Simulation summary

DFT-r2SCAN predicts that L12 Ni$_3$Pt has an atomic volume of 11.9 Å³ per atom.
r2SCAN+rVV10 with HSE06 band edges predicts that a Cu-on-Sc antisite defect in ScCuSb$_2$S$_5$ in #36 (at the defect's most favorable μ limit) has a formation energy for E$_F$ in the middle of the band gap of 1.02 eV.
r2SCAN with HSE06 band edges gives Mg vacancy in K2MgH4 in I4/mmm (in equilibrium with the phases into which the crystal would decompose) a formation energy at the VBM for charge state +2 of -0.91 eV, a formation energy at the VBM for charge state +1 of 1.85 eV, a formation energy at the VBM for charge state 0 of 2.63 eV and a formation energy at the VBM for charge state -2 of 8.55 eV.
DFT-r2SCAN gives Zn$_8$Pd$_3$Y$_3$ in #71 a bare plasma frequency ω$_{pl}$ of 4.05 eV, a root-mean-square Fermi velocity of 5.17 ×10⁵ m/s, a ρ$_0$ × λ of 16.5 ×10⁻¹⁶ Ω m², a minimum plasma frequency of 3.15 eV, a Drude plasma energy (maximum over directions) of 5.38 eV and a resistivity × MFP along the best axis of 9.65 ×10⁻¹⁶ Ω m².